Ca3Ag4 (R-3)
functional: r²SCAN
conventional cell volume (hexagonal axes, 42 atoms): 1022 Å³
volume per atom: 24.34 Å³